First-principles data

compound & space group & case & theory & remark & calculated widest gap near the Fermi level [eV] & experiment \\
\hline
zinc monosulfide (ZnS) & Cm, No. 8 & Si$_{\mathrm{S}}$ (site 4 of 5), 1 in 20 & r2SCAN & doubtful & 1.386 & undoped ZnS (phase not stated): band gap = 3.6 eV (bulk) \\